Simulation summary

formula & symmetry & system & method & remark & result \\
\hline
NaPO3 & P-1 & Sr on Na's site, site 2i at 0.42 0.74 0.7, in the growth that favours it most & r2SCAN with HSE06 band edges & - & ΔH$_{f}$ (E$_{F}$ = E$_{VBM}$ + E$_{g}$/2) 0.71 eV \\
Ca2Ru3O8 & C2/m & - & r2SCAN & - & K$_{0}$ 136 GPa \\
TaWAl10 & P312 & - & HSE06 & - & calculated band gap E$_{g}$ 0.00 eV \\
In$_{0.4375}$Al$_{0.125}$Ga$_{0.4375}$As/In$_{0.5625}$Ga$_{0.4375}$As$_{0.875}$P$_{0.125}$, coherently strained to (001)-oriented InP & - & - & HSE06 with spin–orbit coupling & - & CBO (In$_{0.5625}$Ga$_{0.4375}$As$_{0.875}$P$_{0.125}$ relative to In$_{0.4375}$Al$_{0.125}$Ga$_{0.4375}$As) -0.127 eV; VBO (In$_{0.4375}$Al$_{0.125}$Ga$_{0.4375}$As relative to In$_{0.5625}$Ga$_{0.4375}$As$_{0.875}$P$_{0.125}$) -0.003 eV; calculated bandgap of In$_{0.4375}$Al$_{0.125}$Ga$_{0.4375}$As 0.837 eV; calculated bandgap of In$_{0.5625}$Ga$_{0.4375}$As$_{0.875}$P$_{0.125}$ 0.707 eV \\
MgLi$_{5}$SbTe$_{2}$ & No. 156 & (0001) slab & r2SCAN+rVV10 & - & surface energy 0.34 J m⁻² \\
GaZn$_{2}$Ba$_{3}$ & No. 15 & - & PBEsol & - & mean E$_{vac}$ for a set of vacancies 1.11 eV \\
Cd$_{4}$SeS$_{3}$ & No. 160 & (11$\bar{2}$0) slab, Cd$_{4}$SeS$_{3}$ termination above Cd$_{4}$SeS$_{3}$, from the bulk band edges & r2SCAN+rVV10 & - & surface ionisation energy 6.03 eV \\
Y$_{2}$I$_{3}$ & No. 12 & - & r2SCAN+rVV10 & - & effective mass of holes at an angle of 18° to [101] 3.4 m_e; hole eff. mass (b direction) 5.1 m_e; effective mass of holes at an angle of 13° to [10$\bar{1}$] 14 m_e \\
copper metasilicate & No. 189 & (21$\bar{3}$0) slab & r2SCAN+U+rVV10 & - & surface energy 0.28 J m⁻² \\
Ru$_{5}$WSc$_{4}$ & No. 123 & - & r2SCAN & - & interband ε$_{2}$ at 3 eV 18; interband ε$_{2}$ at 5 eV 14 \\
TaPr$_{2}$KO$_{6}$ & No. 12 & - & r2SCAN & 4f levels left out & formation energy relative to the convex hull 0.0 meV atom⁻¹; density ρ 6.42 g/cc; formation energy per atom including spin-orbit coupling -3.268 eV/atom \\
Sr2MgSbO6 & R-3 & - & HSE06 & - & calculated band gap E$_{g}$ 0.00 eV \\
MgBaOPo & No. 186 & +1% biaxial strain in the (0001) plane & r2SCAN+D4 & - & E$_{strain}$ 1.578 meV atom⁻¹; mean biaxial stress (tension positive) 0.871 GPa \\
Rh$_{12}$Sc$_{2}$P$_{7}$ & No. 174 & - & r2SCAN & - & average interband ε₂ between 800 and 2500 nm 26 \\
AgIn & C2/m & - & r2SCAN & - & electric field gradient V$_{zz}$ at Ag 3.42 ×10²¹ V/m²; quadrupole asymmetry parameter for silver 0.59; electric field gradient V$_{zz}$ at In 12.4 ×10²¹ V/m²; quadrupole asymmetry parameter for indium 0.36; magnitude of C$_{Q}$(In) 231 MHz; highest pure quadrupole resonance frequency of indium 38.1 MHz \\
C$_{40}$H$_{32}$N$_{2}$O$_{2}$ & No. 5 & - & r2SCAN+rVV10 & - & ΔE$_{f}$ -0.06 eV/atom \\
In$_{2}$AsP & No. 122 & P self-interstitial (P$_\text{i}$) & r2SCAN+rVV10 with HSE06 band edges & - & number of unpaired electrons in the +1 charge state 0.00; number of unpaired electrons in the 0 charge state 1 \\
Al$_{2}$In$_{3}$BP$_{6}$ & No. 156 & at 6 GPa & r2SCAN0 & - & calculated band gap E$_{g}$ 1.45 eV \\
Mn$_{2}$SO$_{6}$H$_{2}$ & No. 15 & at 300 K & r2SCAN+U & - & κ$_{L}$ 2.2 W m⁻¹ K⁻¹; lattice thermal conductivity without isotope scattering 2.2 W m⁻¹ K⁻¹; lattice contribution to the thermal conductivity with 100 nm grains 1.8 W m⁻¹ K⁻¹; lattice heat diffusivity 0.90 mm²/s; volumetric specific heat at constant volume 2.45 MJ/(m³ K) \\
C$_{2}$H$_{6}$ClN$_{3}$OS & No. 14 & - & r2SCAN+rVV10 & - & VB1–VB2 splitting 0.00 eV \\
F$\bar{4}$3m BAs (110) contacted by P6$_{3}$/mmc Ta$_{2}$AlC (0001) & - & - & r2SCAN+rVV10 with HSE06 band edges & this method failed a lab check: a barrier's change between two metals on one substrate & electron injection barrier 1.12 eV; hole injection barrier 0.632 eV \\
β-silver metavanadate & No. 8 & (010) slab, AgVO$_{3}$ termination above AgVO$_{3}$, from the bulk band edges & r2SCAN & - & surface ionisation energy 6.69 eV \\
Ga$_{2}$CuIr$_{2}$CoTi$_{2}$ & No. 115 & 193Ir Mössbauer spectrum & r2SCAN & - & average isomer shift relative to Ir metal 0.94 mm/s \\
Cu$_{2}$Ba$_{2}$Te$_{2}$S & No. 12 & - & r2SCAN+rVV10 & - & calculated smallest direct gap including spin–orbit coupling (SOC) 0.99 eV \\
AlSiTe3 & P-31m & - & optPBE-vdW & - & frequency of the lowest Γ-point optical mode (negative values denote imaginary frequencies) 63.56 cm^-1 \\
IrMnTiZr & No. 216 & - & r2SCAN & - & density of states at the Fermi level with spin-orbit coupling 0.20 per eV per atom; binding energy per atom relative to free atoms (SOC included) 5.49 eV/atom \\
tellurium dioxide & No. 2 & (10$\bar{1}$) slab, O termination above Te, from the bulk band edges & r2SCAN+rVV10 & - & surface ionisation energy 6.06 eV \\
Zn$_{3}$IrNi$_{2}$ & No. 164 & - & r2SCAN & - & interband ε$_{2}$ at 0.5 eV 47; interband ε$_{2}$ at 0.75 eV 42; interband ε$_{2}$ at 1 eV 36; interband ε$_{2}$ at 1.25 eV 31; interband ε$_{2}$ at 1.5 eV 28; interband ε$_{2}$ at 2 eV 18 \\
Pb6Se5S & C2/m & - & r2SCAN+rVV10 & - & electric field gradient V$_{zz}$ at S 0.22 ×10²¹ V/m²; quadrupole asymmetry parameter for sulfur 0.50; magnitude of C$_{Q}$(S) 0.373 MHz; highest pure quadrupole resonance frequency of sulfur 0.194 MHz \\
Mg3Y6Al2In & Immm & +3% shear strain between [010] and [001] & PET-OMAD-S (machine-learned potential) & - & E$_{strain}$ 3.608 meV atom⁻¹; shearing stress (τ) 1.561 GPa \\
LiCl·H$_{2}$O & No. 63 & electrons & HSE06 with spin–orbit coupling & - & thermopower at 600 K for a doping level of 1e+18 cm⁻³ -486 μV/K; thermopower at 600 K for a doping level of 1e+19 cm⁻³ -291 μV/K; thermopower at 600 K for a doping level of 1e+20 cm⁻³ -118 μV/K \\
Im-3 IrAs3(100) on P4/nmm NdOBr(001) & - & - & r2SCAN+rVV10 with HSE06 band edges & 4f levels left out & VBO (IrAs$_{3}$ relative to NdOBr) 2.79 eV; CBO (IrAs$_{3}$ relative to NdOBr) -1.98 eV \\